DFT results

| Crystal | Symmetry | Theory | Result |
|---|---|---|---|
| rhombohedral As1 Cs1 Te2 | R3m, no. 160 | DFT (PBEsol) | stiffness matrix element C33 60.74 GPa; stiffness matrix element C44 18.74 GPa; ν_VRH 0.268; polycrystalline longitudinal sound velocity 3.119 km s⁻¹; aggregate shear-wave velocity V_S 1.756 km s⁻¹; Debye characteristic temperature from elastic data 179.0 K |
| orthorhombic Al2 Ni1 Y2 | Immm, no. 71 | DFT (r2SCAN) | abs. cross section per particle volume (small sphere in water, 400–700 nm) 19 μm²/μm³; abs. cross section per particle volume (small sphere in water, 700–1350 nm) 6.5 μm²/μm³ |
| monoclinic F6 Mg1 V1 | C2, no. 5 | r2SCAN+U | local magnetic moment on V 0.79 μB |
| trigonal Cu1 O6 Sb1 Te1 | P-31c, no. 163 | r2SCAN+U | interband transition threshold 0.60 eV; solar absorptance of an opaque sample 86 %; VLT (10 nm film) 80 %; hyperbolic window width 0.00 eV; mean imaginary dielectric constant ε₂ due to interband transitions at wavelengths of 800 to 2500 nm 1.4 |